Computed values

r2SCANh, of the electrons alone, at long wavelengths gives monoclinic Mg<sub>3</sub>Hg<sub>2</sub>Se<sub>5</sub> (No. 5) a birefringence of 0.026 and a refractive index of 2.381.